Simulation summary

[HSE06 + spin-orbit coupling] Ag2GeP2 (I-42d): intrinsic electrical conductivity in the a direction divided by the relaxation time at 300 K = 0.025 ×10¹⁸ per Ω m s, intrinsic electrical conductivity in the a direction divided by the relaxation time at 600 K = 0.38 ×10¹⁸ per Ω m s, intrinsic electrical conductivity in the a direction divided by the relaxation time at 900 K = 1.2 ×10¹⁸ per Ω m s, intrinsic σ/τ along c at 300 K = 0.033 ×10¹⁸ per Ω m s, intrinsic σ/τ along c at 600 K = 0.43 ×10¹⁸ per Ω m s, intrinsic σ/τ along c at 900 K = 1.2 ×10¹⁸ per Ω m s
[r2SCAN+rVV10 shifted to the HSE06 gap] Rb3Dy3ZrS8 (R-3m): index of refraction at 589 nm for light polarized perpendicular to the c-axis = 2.41, index of refraction along c at a wavelength of 589 nm = 2.21
[DFT-PBEsol] LaYPd4Al2 (P-6m2): frequency of the lowest Γ-point optical mode (negative values denote imaginary frequencies) = 65.07 1/cm, phonon-limited basal-plane resistivity at 300 K = 13.62 μΩ-cm, phonon-limited electrical resistivity ρ_c at 300 K = 33.34 μΩ-cm, total EPC strength λ = 0.298, conduction-electron mean free path at 300 K = 8.841 nm
[DFT-r2SCAN] Gd3FeAlS7 (P63), at 300 K: single-grain lattice thermal conductivity κ_l (a axis, 100 nm grain) = 0.53 W/mK, κ_L ∥ b (within one 100 nm grain) = 0.53 W/mK, lattice thermal conductivity along the c axis within a single 100 nm grain = 0.81 W/mK
[DFT-r2SCAN] C15 HfMo2: real permittivity ε′ at 633 nm = 2.4, imaginary part of the relative permittivity at 633 nm = 41
[r2SCAN+D3(BJ)] Ba4SbAs3O14 (C2/m): hole eff. mass (directional harmonic avg.) = 1.533 m₀
[r2SCAN+rVV10] Bi(HSeO3)(SeO3) (Cmc21): average electron effective mass = 1.70 m₀
[DFT-r2SCAN] Zr2PdAuGa2 (P-3m1), 2 + 2 superlattice: D(E) averaged from about 0.4 eV below to about 0.4 eV above E_F = 0.524 states/eV per atom, polycrystalline shear modulus in the Voigt-Reuss-Hill approximation = 56.92 GPa, aggregate Young's modulus Y (VRH) = 149.6 GPa, Voigt-Reuss-Hill Poisson ratio ν_VRH = 0.314, aggregate compressional wave velocity V_P = 4.638 km/s, transverse elastic wave velocity in the polycrystal = 2.413 km/s